Within HSE06 with r²SCAN's spin-orbit shift, MoS2 on Cu2WS4 is found to have a calculated energy gap of the bottom layer of 2.485 eV and a calculated energy gap of the top layer of 2.074 eV.

Within r²SCAN, Ni2In-type Zr2Al is found to have a compression modulus of 108 GPa.

Within PET-OMAD-S (machine-learned potential), CdHg4SeTe4 [R3m] is found to have a lowest Γ-point phonon frequency excluding acoustic modes (imaginary reported as negative) of 13.78 1/cm.

Within PBEsol, PbB2ZrO6 [R-3] is found to have an elastic stiffness coefficient c13 of 82.35 GPa, an elastic stiffness coefficient c33 of 106.9 GPa, an elastic stiffness coefficient c44 of 35.73 GPa, a polycrystalline Poisson's ratio ν (Hill average) of 0.321, a longitudinal sound velocity vl (polycrystalline) of 5.549 km s⁻¹ and an isotropic aggregate VS of 2.850 km s⁻¹.

NaBaYSe3 [Cmcm] was studied in HSE06, where its average volume per atom equals 28.2 Å³ per atom.

ZrRhGe [Pnma] was studied in r²SCAN, where its unscreened Drude plasma energy equals 3.04 eV, its minimum unscreened plasma energy over polarizations equals 2.61 eV, its ħω of the lowest plasmon equals 19.59 eV, its solar absorptance αs (opaque) equals 48 %, its T_lum (film thickness 10 nm) equals 24 % and its width of the energy range where the principal components of Re ε differ in sign equals 0.00 eV.

Na2LiTlBr4 [Cmcm] was studied in r²SCAN+rVV10, where its mean atoms-in-molecules (AIM) charge on Na equals 0.87 e, its mean atoms-in-molecules (AIM) charge on Li equals 0.89 e, its mean atoms-in-molecules (AIM) charge on Tl equals 0.70 e and its mean atoms-in-molecules (AIM) charge on Br equals -0.84 e.

CePt2GeSi [P4/nmm] was studied in r²SCAN, where its density of electronic states at εF equals 0.61 per eV per atom.

Within r²SCAN, YZnGaO4 [P4/nbm] is found to have an average volume per atom of 12.8 Å³ per atom.

Within r²SCAN, Sr3MoO6 [P21/c] is found to have a position of the strongest Raman peak of 767 1/cm, a percentage of the total Raman spectral area in the strongest line of 43, a Raman scattering efficiency of the most intense mode of 330 ×10⁻⁹ per cm per sr, a total Raman scattering efficiency S of 780 ×10⁻⁹ per cm per sr and an average electronic dielectric constant of 4.20.

Within r²SCAN, La5Sn3 [I4/mcm] is found to have a La 5d partial density of states at the Fermi level per eV per La atom of 1.06, a La 4f partial density of states at the Fermi level per eV per La atom of 0.078, a Sn 5s partial density of states at the Fermi level per eV per Sn atom of 0.016 and a Sn 5p partial density of states at the Fermi level per eV per Sn atom of 0.17.

Within HSE06, Sr2Si5N8 [Pmn21] is found to have an average volume per atom of 12.1 Å³ per atom.

Within r²SCAN, Hf3MnBe5 [P-62m] is found to have a total magnetic moment per atom of 0.00 μB per atom.

the interface between Ca0.6Y0.4O1.2 and GaN was studied in dielectric-dependent PBE0 (remark: a learned potential made the glass), where its calculated energy gap of the insulator equals 5.188 eV.

Within r²SCAN with HSE06 band edges, Si on Al's site in Al2CS [I-42d] (in the growth that favours it most) is found to have a ΔEf(q = +1) with the Fermi energy at the VBM of -0.87 eV and a ΔEf(q = 0) with the Fermi energy at the VBM of 1.61 eV.

Within r²SCAN, Co82C7B6P5 metallic glass (remark: a learned potential made the glass; this method failed its lab check) is found to have a κ_lat at room temperature of 0.92 W m-1 K-1.

Within r²SCAN with HSE06 band edges, a vacancy on the Ag sublattice (V_Ag) in AgZn3GaS5 [P1] (1a site at (0.5, 0.13, 0.4)) (remark: further charges may be stable) is found to have a luminescence band width at room temperature for capture of an electron by the defect with charge 0 of 0.51 eV.

The (100) surface of BiMnO3 [Pnma] was studied in r²SCAN, where its adsorption energy E_ads of H at the r2SCAN level equals -1.08 eV.

MgPd6Ga8 [R-3] was studied in r²SCAN, where its calculated band gap equals 0.00 eV.

CsInBr3 [Fm-3m] was studied in SevenNet-0 (machine-learned potential), where its average volume per atom equals 39.9 Å³ per atom.

In7P2As3Sb2 [R3m] (-0.75% [1-100] uniaxial strain) was studied in PET-OMat-S (machine-learned potential), where its lowest Γ-point phonon frequency excluding acoustic modes (imaginary reported as negative) equals 21.45 1/cm.

Within r²SCAN+rVV10, NbTe3 [Cmcm] is found to have a Vzz at the Nb nucleus of 0.63 ×10²¹ V/m², an electric field gradient asymmetry η at the niobium nucleus of 0.78, an absolute value of the nuclear quadrupole coupling constant of niobium of 4.89 MHz and a frequency of the uppermost Nb NQR line of 0.774 MHz.

the CdSnAs2(110) (I-42d)/ZnTe(110) (F-43m) interface was studied in r²SCAN+rVV10 with HSE06 band edges (remark: not checked against measurements), where its VBO (film − the substrate) equals 0.22 eV and its CBO (film − the substrate) equals -1.62 eV.

Within r²SCAN, Ba2CuN2 [I4/mmm] is found to have a CIELAB lightness L* of 47, a colour parameter a* of -1, a b* value of -4 and a colour coordinate C* (CIELAB) of 4.